Simulation summary

At the r2SCAN with HSE06 band edges level, S-site Br in orthorhombic BaRh₂Ge₄S₆ [Pbca] (Wyckoff 8c, x = 0.0, y = 0.55, z = 0.0, in the chemical potential limit that most favors the defect) shows an energy of formation for net charge +1 with the electron chemical potential at the VBM of -0.14 eV. According to r2SCAN with HSE06 band edges, an interstitial H atom in monoclinic SrYF₅ [C2/c] (defect formation energy minimized over growth conditions) has an energy of formation for net charge +1 with the electron chemical potential at the VBM of -3.62 eV, an energy of formation for net charge 0 with the electron chemical potential at the VBM of 3.55 eV and an energy of formation for net charge -1 with the electron chemical potential at the VBM of 8.78 eV. At the r2SCAN+rVV10 with HSE06 band edges level, a Bi vacancy defect in trigonal Bi₄SnTe₇ [P3̄m1] (2d position, fractional coordinates 1/3, 2/3, 0.16, growth conditions that best promote this defect) shows an energy of formation for net charge +1 with the electron chemical potential at the VBM of 0.90 eV and an energy of formation for net charge -3 with the electron chemical potential at the VBM of 1.50 eV. According to r2SCAN with HSE06 band edges, an interstitial H atom in β-silicon nitride (defect formation energy minimized over growth conditions) has an energy of formation for net charge +1 with the electron chemical potential at the VBM of -0.67 eV and an energy of formation for net charge -1 with the electron chemical potential at the VBM of 6.04 eV. At the r2SCAN+rVV10 with HSE06 band edges level, F on Se's site in Ba2InSbSe5 [Cmc21] (site 4a at 0 0.28 0.03, in the growth that favours it most) (remark: By its imaginary polar vibration the perfect crystal would distort at 0 K, and these numbers are for the undistorted form) shows an energy of formation for net charge +1 with the electron chemical potential at the VBM of 0.09 eV, an energy of formation for net charge 0 with the electron chemical potential at the VBM of 1.33 eV and an energy of formation for net charge -1 with the electron chemical potential at the VBM of 2.59 eV. According to r2SCAN with HSE06 band edges, an interstitial H atom in hexagonal scandium oxysulfide (Sc₂O₂S) [P6₃/mmc] (defect formation energy minimized over growth conditions) has an energy of formation for net charge +1 with the electron chemical potential at the VBM of 0.34 eV and an energy of formation for net charge -1 with the electron chemical potential at the VBM of 3.72 eV. According to r2SCAN+rVV10 with HSE06 band edges, La-site Y in tetragonal LaPS₄ [I4₁/acd] (under growth conditions most conducive to the defect, on the 8a site at (0, 0.25, 0.38)) has an energy of formation for net charge 0 with the electron chemical potential at the VBM of 0.04 eV. At the r2SCAN with HSE06 band edges level, Ga vacancy in Ga4SiO8 [C2/m] (site 4i at 0.46 0 0.28, in the growth that favours it most) shows an energy of formation for net charge +3 with the electron chemical potential at the VBM of 2.30 eV, an energy of formation for net charge +2 with the electron chemical potential at the VBM of 2.51 eV, an energy of formation for net charge +1 with the electron chemical potential at the VBM of 3.43 eV, an energy of formation for net charge -2 with the electron chemical potential at the VBM of 7.64 eV and an energy of formation for net charge -3 with the electron chemical potential at the VBM of 10.53 eV. At the r2SCAN+rVV10 with HSE06 band edges level, a Se vacancy defect in tetragonal Hg₂Cd₂ZnSe₅ [I4̄m2] (Wyckoff 2c, x = 0, y = 0.5, z = 0.25, in the chemical potential limit that most favors the defect) shows an energy of formation for net charge +2 with the electron chemical potential at the VBM of -0.03 eV, an energy of formation for net charge 0 with the electron chemical potential at the VBM of 0.79 eV, an energy of formation for net charge -1 with the electron chemical potential at the VBM of 2.18 eV and an energy of formation for net charge -2 with the electron chemical potential at the VBM of 3.23 eV. According to r2SCAN with HSE06 band edges, P on F's site in SrZnPF [P4/nmm] (in the growth that favours it most) has an energy of formation for net charge +2 with the electron chemical potential at the VBM of 2.16 eV, an energy of formation for net charge +1 with the electron chemical potential at the VBM of 3.10 eV, an energy of formation for net charge 0 with the electron chemical potential at the VBM of 3.17 eV and an energy of formation for net charge -1 with the electron chemical potential at the VBM of 5.71 eV. At the r2SCAN+rVV10 with HSE06 band edges level, Eu on Cu's site in Tl3Cu3Ta2S8 [C2] (site 4c at 0.13 0.25 0.68, in the growth that favours it most) shows an energy of formation for net charge +1 with the electron chemical potential at the VBM of 0.54 eV, an energy of formation for net charge 0 with the electron chemical potential at the VBM of 2.85 eV and an energy of formation for net charge -1 with the electron chemical potential at the VBM of 5.63 eV. At the r2SCAN with HSE06 band edges level, Sr-site Er in trigonal Sr₂MgH₆ [P3̄m1] (chemical potentials set by the host's decomposition products) (remark: further charges may be stable) shows an energy of formation for net charge +1 with the electron chemical potential at the VBM of -1.48 eV, an energy of formation for net charge 0 with the electron chemical potential at the VBM of 1.59 eV and an energy of formation for net charge -1 with the electron chemical potential at the VBM of 5.83 eV.